First-principles data

RbNbO3 [P63/mmc, hexagonal] by r²SCAN → formation energy -2.64 eV/atom
Re2Al3 [P-3m1, trigonal], no spin by r²SCAN → formation energy -0.04 eV/atom
RbAlGe2O6 [P1] by r²SCAN+rVV10 → formation energy -2.26 eV/atom
Cs2BaEuCl6 [Cmc21, orthorhombic] by GGA-PBE → formation energy -2.30 eV/atom
PbAs2O6 [P-31m, trigonal] by LDA → formation energy -1.55 eV/atom
Cs2(ClO4)I [I-42m, tetragonal] by r²SCAN → formation energy -0.95 eV/atom
Mg2VO3 [C2/m, monoclinic] by r²SCAN → formation energy -2.71 eV/atom
Re2Ni2Ir [P21/m, monoclinic] by r²SCAN → formation energy -0.07 eV/atom
AlWCN [P3m1, trigonal] by LAK → formation energy -0.30 eV/atom
BaCuF4 [Cmc21, orthorhombic] by r²SCAN → formation energy -3.04 eV/atom
FeNbV2O7 [P-1, triclinic] by r²SCAN+U → formation energy -2.48 eV/atom
AlB2N2P [P3m1] by r²SCAN → formation energy -0.73 eV/atom